* In2Nb3F9 (C2/m): r2SCAN shifted to the HSE06 gap zero-frequency electronic refractive index 2.27, clamped-ion dielectric permittivity ε(∞) 5.15, real refractive index (589 nm) 5.20, optical anisotropy Δn in the long-wavelength limit 0.089, double refraction for 589 nm light 0.990, photon energy hν at the 1 per micron onset of direct absorption 2.06 eV